Calculated properties

PET-OMat-S (machine-learned potential) predicts that Al1 Cu1 (R-3m, rhombohedral) has a total energy with respect to the Cmcm structure of 43.96 meV/atom.